| formula | space group | functional | result |
|---|---|---|---|
| YAcNpO6 | P-31c, trigonal | r2SCAN+U | magnetic moment per formula unit 1.00 μB |
| Li4Pb7 | Immm | r2SCAN+rVV10 | magnetic moment 0.00 μB per formula unit |
| MnCoNiGe | F-43m, cubic | r²SCAN | total spin moment 5.79 μB/formula unit |
| Zn5Be3Te8 | P-4, tetragonal | HSE06 | magnetic moment 0.00 μB per formula unit |